Compound, Symmetry, Method, Cell volume (24 atoms) [Å³], Volume per atom [Å³]
Mn4Ni3Cu3Si2, Amm2, DFT-r2SCAN, 295.7, 12.32